| Compound | Space group | Theory | Remark | Pugh's ductility index (B/G) | Longitudinal sound velocity [km s⁻¹] | Shear wave velocity [km s⁻¹] | Average elastic wave velocity vm [km s⁻¹] | Debye temperature θD [K] | Minimum lattice thermal conductivity [W/(m·K)] |
|---|---|---|---|---|---|---|---|---|---|
| Ca2AuP2 | C2/m | r²SCAN | metallic, and in good metals electrons carry most of the heat | 2.31 | 4.53 | 2.37 | 2.66 | 283 | 0.66 |